Calculations on Sn2BaS3 in I4/mmm, no. 139 with LDA yield a cell volume (Z = 2) of 312.7 Å³ and a volume per atom of 26.06 Å³.
With PBEsol, we obtain for TlCu2La2 in Cmmm, no. 65 a cell volume of 235.9 Å³ and a number of formula units Z of 2.
Calculations on Pb3Rh2Ba in P6/mmm, no. 191 with r2SCAN yield a cell volume (6 atoms) of 154.9 Å³.
With rVV10, we obtain for C4H8I4Sn in P-421c, no. 114 a cell volume of 624.3 Å³ and a number of formula units Z of 2.
Calculations on GaKO2 in I-42d, no. 122 with WC yield a cell volume of 240.6 Å³ and a number of formula units Z of 4.
With PET-OMAD-S (machine-learned potential), we obtain for Mo4W5 in C2/m, no. 12 a cell volume (18 atoms) of 279.7 Å³.
Calculations on Hf2SiGeO8 in I-4m2, no. 119 with SevenNet-l3i5 (machine-learned potential) yield a cell volume of 273.8 Å³ and a number of formula units Z of 2.
With HSE06, we obtain for Mn4GaAl in Cmmm a cell volume (12 atoms) of 135.1 Å³.